Simulation summary

rhombohedral Bi2Se3 (R-3m), electrons; r²SCAN with spin–orbit coupling (remark: The undoped crystal's own electrons and holes change the coefficient by 10 μV/K or more up to 10¹⁸ per cm³ at 300 K, up to 10¹⁹ at 600 K and up to 10¹⁹ at 900 K, and the second set's often at heavier doping and lower temperature too. Those values hang on the gap, and on giving electrons and holes the same relaxation time. r2SCAN usually makes a gap too narrow. HSE06 gives these bands a gap of 0.09 eV); Seebeck coefficient S at T = 600 K and doping concentration 1e+19 cm⁻³: -141 uV/K; Seebeck coefficient S at T = 600 K and doping concentration 1e+20 cm⁻³: -88 uV/K
BaSrAuSb (F-43m), holes; HSE06 with spin–orbit coupling; Seebeck coefficient S at T = 600 K and doping concentration 1e+18 cm⁻³: 618 uV/K; Seebeck coefficient S at T = 600 K and doping concentration 1e+19 cm⁻³: 422 uV/K; Seebeck coefficient S at T = 600 K and doping concentration 1e+20 cm⁻³: 234 uV/K; Seebeck coefficient S at T = 600 K and doping concentration 1e+21 cm⁻³: 94 uV/K
cubic Hg3Te2Cl2 (I2_13), conduction-band electrons; r²SCAN with spin–orbit coupling; Seebeck coefficient S at T = 600 K and doping concentration 1e+18 cm⁻³: -608 uV/K; Seebeck coefficient S at T = 600 K and doping concentration 1e+19 cm⁻³: -410 uV/K; Seebeck coefficient S at T = 600 K and doping concentration 1e+20 cm⁻³: -218 uV/K; Seebeck coefficient S at T = 600 K and doping concentration 1e+21 cm⁻³: -71 uV/K
rhombohedral YLiS2 (R-3m), conduction-band electrons; r²SCAN with spin–orbit coupling; Seebeck coefficient S at T = 600 K and doping concentration 1e+18 cm⁻³: -612 uV/K; Seebeck coefficient S at T = 600 K and doping concentration 1e+19 cm⁻³: -414 uV/K; Seebeck coefficient S at T = 600 K and doping concentration 1e+20 cm⁻³: -223 uV/K; Seebeck coefficient S at T = 600 K and doping concentration 1e+21 cm⁻³: -75 uV/K
monoclinic CaSr5O6 (C2/m), p-type conduction; r²SCAN with spin–orbit coupling; Seebeck coefficient S at T = 600 K and doping concentration 1e+18 cm⁻³: 826 uV/K; Seebeck coefficient S at T = 600 K and doping concentration 1e+19 cm⁻³: 628 uV/K; Seebeck coefficient S at T = 600 K and doping concentration 1e+20 cm⁻³: 431 uV/K; Seebeck coefficient S at T = 600 K and doping concentration 1e+21 cm⁻³: 240 uV/K
monoclinic Ge2SeS (P2_1/m), conduction-band electrons; r²SCAN with spin–orbit coupling (remark: The undoped crystal's own electrons and holes change the coefficient by 10 μV/K or more up to 10¹⁸ per cm³ at 900 K, and the second set's often at heavier doping and lower temperature too. Those values hang on the gap, and on giving electrons and holes the same relaxation time. r2SCAN usually makes a gap too narrow. HSE06 gives these bands a gap of 1.52 eV); Seebeck coefficient S at T = 600 K and doping concentration 1e+18 cm⁻³: -666 uV/K; Seebeck coefficient S at T = 600 K and doping concentration 1e+19 cm⁻³: -468 uV/K; Seebeck coefficient S at T = 600 K and doping concentration 1e+20 cm⁻³: -273 uV/K; Seebeck coefficient S at T = 600 K and doping concentration 1e+21 cm⁻³: -97 uV/K
rhombohedral ZnCdSeS (R3m), p-type conduction; r²SCAN with spin–orbit coupling (remark: The undoped crystal's own electrons and holes change the coefficient by 10 μV/K or more up to 10¹⁸ per cm³ at 900 K, and the second set's often at heavier doping and lower temperature too. Those values hang on the gap, and on giving electrons and holes the same relaxation time. r2SCAN usually makes a gap too narrow. HSE06 gives these bands a gap of 1.49 eV); Seebeck coefficient S at T = 600 K and doping concentration 1e+18 cm⁻³: 573 uV/K; Seebeck coefficient S at T = 600 K and doping concentration 1e+19 cm⁻³: 378 uV/K; Seebeck coefficient S at T = 600 K and doping concentration 1e+20 cm⁻³: 204 uV/K; Seebeck coefficient S at T = 600 K and doping concentration 1e+21 cm⁻³: 88 uV/K
SnRhNb half-Heusler, conduction-band electrons; HSE06 with spin–orbit coupling; Seebeck coefficient S at T = 600 K and doping concentration 1e+18 cm⁻³: -534 uV/K; Seebeck coefficient S at T = 600 K and doping concentration 1e+19 cm⁻³: -338 uV/K; Seebeck coefficient S at T = 600 K and doping concentration 1e+20 cm⁻³: -159 uV/K; Seebeck coefficient S at T = 600 K and doping concentration 1e+21 cm⁻³: -68 uV/K
orthorhombic C4H7InO5 (Cmcm), conduction-band electrons; r²SCAN with spin–orbit coupling; Seebeck coefficient S at T = 600 K and doping concentration 1e+18 cm⁻³: -557 uV/K; Seebeck coefficient S at T = 600 K and doping concentration 1e+19 cm⁻³: -360 uV/K; Seebeck coefficient S at T = 600 K and doping concentration 1e+20 cm⁻³: -174 uV/K; Seebeck coefficient S at T = 600 K and doping concentration 1e+21 cm⁻³: -47 uV/K
triclinic C6H6KNaO7 (P-1), p-type conduction; HSE06 with spin–orbit coupling; Seebeck coefficient S at T = 600 K and doping concentration 1e+18 cm⁻³: 764 uV/K; Seebeck coefficient S at T = 600 K and doping concentration 1e+19 cm⁻³: 565 uV/K; Seebeck coefficient S at T = 600 K and doping concentration 1e+20 cm⁻³: 366 uV/K; Seebeck coefficient S at T = 600 K and doping concentration 1e+21 cm⁻³: 159 uV/K
titanite-type TaAlCaO5, p-type conduction; HSE06 with spin–orbit coupling; Seebeck coefficient S at T = 600 K and doping concentration 1e+18 cm⁻³: 774 uV/K; Seebeck coefficient S at T = 600 K and doping concentration 1e+19 cm⁻³: 576 uV/K; Seebeck coefficient S at T = 600 K and doping concentration 1e+20 cm⁻³: 379 uV/K; Seebeck coefficient S at T = 600 K and doping concentration 1e+21 cm⁻³: 188 uV/K
Mg2HgSe3 (Cc), holes; r²SCAN with spin–orbit coupling; Seebeck coefficient S at T = 600 K and doping concentration 1e+18 cm⁻³: 676 uV/K; Seebeck coefficient S at T = 600 K and doping concentration 1e+19 cm⁻³: 478 uV/K; Seebeck coefficient S at T = 600 K and doping concentration 1e+20 cm⁻³: 285 uV/K; Seebeck coefficient S at T = 600 K and doping concentration 1e+21 cm⁻³: 114 uV/K